Simulation summary

According to DFT-r2SCAN, CaGaF$_6$ (Fm$\bar{3}$m) has a ⟨μ$_{spin}$(F)⟩ including induced moments of 0.17 μB. According to DFT-r2SCAN, PdP$_3$O$_9$ (Cc) has a ⟨μ$_{spin}$(Pd)⟩ including induced moments of 1 μB. According to DFT-r2SCAN, ZrCo2Ge2 (I4/mmm) has a ⟨μ$_{spin}$(Co)⟩ including induced moments of 0.70 μB. According to DFT-r2SCAN, Cr2 Mo1 V1 (Fm-3m) has a ⟨μ$_{spin}$(V)⟩ including induced moments of 1.09 μB and a ⟨μ$_{spin}$(Cr)⟩ including induced moments of 0.89 μB. At the DFT-r2SCAN level, RhPdPt4 (Fddd) shows a ⟨μ$_{spin}$(Rh)⟩ including induced moments of 0.92 μB and a ⟨μ$_{spin}$(Pd)⟩ including induced moments of 0.30 μB. According to DFT-r2SCAN, CuMg9O10 (C2/m) has a ⟨μ$_{spin}$(Cu)⟩ including induced moments of 1 μB. At the DFT-r2SCAN level, Ti$_3$CoPt$_2$ (P4/mmm) shows a ⟨μ$_{spin}$(Co)⟩ including induced moments of 2.15 μB. According to r2SCAN+U, cubic double perovskite Sr$_2$CrTaO$_6$ has a ⟨μ$_{spin}$(Cr)⟩ including induced moments of 3 μB. According to r2SCAN+U, MnAlF5 (Cmcm) has a ⟨μ$_{spin}$(Mn)⟩ including induced moments of 5 μB. According to DFT-r2SCAN, HfTi$_4$Sn (P6/mmm) has a ⟨μ$_{spin}$(Ti)⟩ including induced moments of 0.89 μB. At the DFT-r2SCAN level, Mg3MnN3 (Cmcm) shows a ⟨μ$_{spin}$(Mn)⟩ including induced moments of 1.97 μB. At the DFT-r2SCAN level, hexagonal perovskite Ba$_3$CaRu$_2$O$_9$ shows a ⟨μ$_{spin}$(Ru)⟩ including induced moments of 2.76 μB. According to r2SCAN+U, Eu$_2$PBr (R$\bar{3}$m) has a ⟨μ$_{spin}$(Eu)⟩ including induced moments of 6.98 μB. According to r2SCAN+rVV10, GdHICl (P6$_3$mc) has a ⟨μ$_{spin}$(Gd)⟩ including induced moments of 7 μB. At the DFT-r2SCAN level, KGdBeF$_6$ (P2$_1$/m) shows a ⟨μ$_{spin}$(Gd)⟩ including induced moments of 7 μB. At the DFT-r2SCAN level, La$_2$MgIrO$_6$ (R$\bar{3}$) shows a ⟨μ$_{spin}$(Ir)⟩ including induced moments of 0.99 μB. At the r2SCAN+rVV10 level, Na4Sc3CrTe8 (R-3m) shows a ⟨μ$_{spin}$(Cr)⟩ including induced moments of 3 μB. At the r2SCAN+U+rVV10 level, VOBr$_2$ (Immm) shows a ⟨μ$_{spin}$(V)⟩ including induced moments of 1 μB. According to DFT-r2SCAN, KBeCrS$_3$ (Cmcm) has a ⟨μ$_{spin}$(Cr)⟩ including induced moments of 3 μB. According to r2SCAN+U+rVV10, FrNaFe$_2$Cl$_8$ (C2/m) has a ⟨μ$_{spin}$(Fe)⟩ including induced moments of 5 μB. At the r2SCAN+U+rVV10 level, NaMnIn$_2$Cl$_5$ (Cmc2$_1$) shows a ⟨μ$_{spin}$(Mn)⟩ including induced moments of 5 μB.